ZnSnWSe5 (P-1, no. 2) by r²SCAN+rVV10 → density 6.67 g/cm^3, signed distance to the hull of all other phases (positive above) 38 meV per atom, crystal binding energy relative to isolated atoms 3.95 eV per atom, total density of states (TDOS) at E_F 0.13 per eV per atom
Na3Cd2CoO6 (C2/m, no. 12) by r²SCAN+U → spacing between the uppermost valence band and the next one of like spin 0.00 eV
Mg3Mn4S8 (C2/m, no. 12) by HSE06 → calculated bandgap E_g for a single spin orientation 2.43 eV
Pa2Ir6B (Fm-3m, no. 225) by r2SCAN → ħω_p 3.31 eV, root mean square (RMS) electron velocity on the Fermi surface 3.64 ×10⁵ m/s, electrical resistivity times electron MFP 17.7 ×10⁻¹⁶ Ω m²